DFT results

1. ZrSnS2Se2 (#6): PBE+D3(BJ) conventional cell volume (Z = 1) 143.4 Å³
2. CsCd3AlTe5 (#8): r²SCAN unit cell volume (20 atoms) 724.6 Å³, volume per atom 36.23 Å³
3. MgPb5Se6 (#155): GGA-PBEsol volume of the conventional unit cell (hexagonal axes, Z = 3) 1190 Å³, volume per atom 33.06 Å³
4. InGa3O6 (R3): GFN1-xTB (tight binding) unit cell volume (hexagonal axes, 30 atoms) 331.9 Å³, volume per atom 11.06 Å³
5. rutile VO2: MACE-MPA-0 (machine-learned potential) volume of the conventional unit cell 62.05 Å³, number of atoms in the cell 6, volume per atom 10.34 Å³
6. AgCu (#123): r²SCAN conventional cell volume (10 atoms) 143.7 Å³, volume per atom 14.37 Å³
7. KLiMnBr6 (#149): r²SCAN+U+rVV10 unit-cell volume (Z = 1) 271.1 Å³
8. LaAuAl3 (#107): optB88-vdW cell volume V 210.2 Å³, number of formula units Z 2
9. PdAu8 (#139): r²SCAN volume of the unit cell 309.6 Å³, number of formula units Z 2
10. Fe2CoNi (#47): GGA-PBEsol volume of the unit cell 43.18 Å³, number of formula units Z 1
11. Na2PtO2 (#164): r²SCAN cell volume V (5 atoms) 82.22 Å³
12. La5CoAu2 (Pbam): GGA-PBEsol volume of the conventional unit cell (16 atoms) 442.3 Å³, volume per atom 27.64 Å³
13. Ca2MgTeO6 (R-3): r²SCAN unit cell volume (hexagonal axes) 351.3 Å³, number of atoms in the cell 30, volume per atom 11.71 Å³
14. Au3In2GaO6 (C2/m): r²SCAN unit cell volume (Z = 2) 330.2 Å³
15. ordered Fe3Ge0.5Si0.5 (#123): r²SCAN volume of the unit cell 88.08 Å³, number of atoms in the cell 8
16. TcNi (#123): r²SCAN unit cell volume (Z = 1) 24.66 Å³
17. Cu3N (#182): SG4 cell volume V 85.40 Å³, number of formula units Z 2, volume per atom 10.67 Å³
18. La2RhZn4Ga3 (#115): r²SCAN cell volume V (Z = 1) 192.3 Å³
19. ordered In0.5Al0.5Te (#166): MACE-MPA-0 (machine-learned potential) cell volume (hexagonal axes) 349.6 Å³, number of atoms in the cell 12
20. B7P2As3Sb2 (#160): CAM-B3LYP unit cell volume (hexagonal axes, 42 atoms) 598.9 Å³
21. Sr3SnN (#12): r²SCAN+rVV10 cell volume (20 atoms) 596.4 Å³
22. α-BiFeO3: MACE-MPA-0 (machine-learned potential) volume of the conventional unit cell (hexagonal axes) 394.0 Å³, number of formula units Z 6
23. Ba2CoB2O6 (#12): HSE (remark: not the ground state) cell volume V 279.0 Å³, number of atoms in the cell 22
24. InAlGa2S6 (#8): MACE-MPA-0 (machine-learned potential) volume of the conventional unit cell (20 atoms) 417.7 Å³